Computed values

| Compound | Space group | System | Theory | Remark | Sommerfeld parameter γ [mJ/(mol K²)] |
|---|---|---|---|---|---|
| BaIrRhO6 | P-31m | - | PBEsol+DMFT | - | 23.706 |
| Co2Ag2Cu3 | I4mm | - | PBEsol+DMFT | - | 53.536 |
| RhNiAl2 | Fm-3m | - | PBEsol+DMFT | - | 6.132 |
| VCo3Al2 | P4/mmm | -2.4% uniaxial strain along [001] | PBEsol+DMFT | - | 37.194 |
| TaMoS3Se | Pmc21 | - | PBEsol+DMFT | - | 5.988 |
| CaNiIn2 | Cmcm | (0 0 1) slab, 3.8 Å thick film | PBEsol+DMFT | - | 12.336 |
| Co3Al | I4/mmm | - | PBEsol+DMFT | - | 114.44 |
| ordered RuGe0.5Sn0.5 | P4/mmm | - | PBEsol+DMFT | - | 1.040 |
| MgAu2CoC | P4/mmm | - | PBEsol+DMFT | - | 21.130 |
| Ta3Ru2In3 | P-62m | - | PBEsol+DMFT | - | 9.232 |
| MoNi2P2 | P-3m1 | - | PBEsol+DMFT | - | 2.025 |
| Ti3MoWAl | I4/mmm | - | PBEsol+DMFT | - | 15.264 |
| Ti5Mn4Cu | P4/mmm | (1 1 0) slab, 4.2 Å thick film | PBEsol+DMFT | - | 108.6 |
| PrNiGe | P63/mmc | - | PBEsol+DMFT | - | 11.010 |
| Ni8Al | I4/mmm | at the lattice parameters of Cr8Al | PBEsol+DMFT | - | 85.905 |
| Hf3Ru | Pm-3n | - | PBEsol+DMFT | doubtful: differences from other cells or methods may come from unequal k-meshes, smearings or other settings | 10.824 |